Compound; Space group; Theory; Result
Bi₃Mg₆As; Cm; DFT-PBEsol; "cell volume 518.0 Å³; number of atoms in the cell 20; volume per atom 25.90 Å³"
Ga2Se3; P6122; PET-OMat-S (machine-learned potential); "cell volume 795.0 Å³; number of atoms in the cell 30"